Task: estimate the r2SCAN+rVV10 result for triclinic Zr<sub>3</sub>B<sub>2</sub>P<sub>8</sub>O<sub>24</sub>F<sub>10</sub> (P-1).
Answer: unit cell volume 631.2 Å³ and number of formula units Z 1

Task: estimate the r2SCAN result for CeIrAl4Si2 (P4/mmm) (remark: doubtful).
Answer: unit cell volume (Z = 1) 143.3 Å³ and volume per atom 17.92 Å³

Task: estimate the HISS result for cubic Co<sub>5</sub>Hf (F-43m).
Answer: unit cell volume (Z = 4) 330.3 Å³

Q: What does r2SCAN+U give for triclinic ZrFeF<sub>6</sub> (P-1)?
A: The unit cell volume is 123.4 Å³ and the number of atoms in the cell is 8.

Q: What does HSE06 give for hexagonal InCa<sub>3</sub>N<sub>3</sub> (P6<sub>3</sub>/m)?
A: The unit cell volume (14 atoms) is 240.5 Å³.

Q: What does r2SCAN give for Cd4S2SeTe (C2/m)?
A: The unit cell volume (16 atoms) is 368.3 Å³.

Q: What does PET-OMAD-S (machine-learned potential) give for tetragonal B<sub>2</sub>Te<sub>5</sub> (I4/m)?
A: The unit cell volume is 355.1 Å³ and the number of formula units Z is 2.

Q: What does MACE-MPA-0 (machine-learned potential) give for trigonal Co<sub>3</sub>MgO<sub>4</sub> (P3m1) (remark: not the ground state)?
A: The unit cell volume is 98.97 Å³, the number of atoms in the cell is 8 and the volume per atom is 12.37 Å³.

Q: What does r2SCAN give for monoclinic Ni<sub>3</sub>CoSiGe<sub>3</sub> (Pm)?
A: The unit cell volume is 102.6 Å³ and the number of atoms in the cell is 8.

Q: What does PET-OMAD-S (machine-learned potential) give for orthorhombic PbBa<sub>2</sub>O<sub>4</sub> (Pbam)?
A: The unit cell volume is 248.4 Å³ and the number of formula units Z is 2.

Q: What does WC give for tetragonal PbHg<sub>2</sub>GeP<sub>4</sub> (I-4)?
A: The unit cell volume (Z = 2) is 391.0 Å³ and the volume per atom is 24.44 Å³.

Task: estimate the optB86b-vdW result for monoclinic EuKPSe<sub>4</sub> (P2<sub>1</sub>/m).
Answer: unit cell volume 401.8 Å³ and number of atoms in the cell 14

Task: estimate the PBEsol result for monoclinic GeSi<sub>6</sub>C (Pm).
Answer: unit cell volume 140.1 Å³, number of atoms in the cell 8 and volume per atom 17.51 Å³

Task: estimate the PET-MAD-S 1.6 (machine-learned potential) result for rhombohedral SnGe<sub>3</sub>Si<sub>12</sub> (R3m).
Answer: unit cell volume (hexagonal axes) 1029 Å³ and number of formula units Z 3

Task: estimate the PET-OMAD-S+D3(BJ) (machine-learned potential) result for tetragonal Zn<sub>4</sub>CdSSe<sub>4</sub> (I-4m2).
Answer: unit cell volume 440.8 Å³, number of formula units Z 2 and volume per atom 22.04 Å³

Task: estimate the PBEsol result for tetragonal TaK<sub>2</sub>SbO<sub>6</sub> (P4/mmm).
Answer: unit cell volume 126.3 Å³, number of formula units Z 1 and volume per atom 12.63 Å³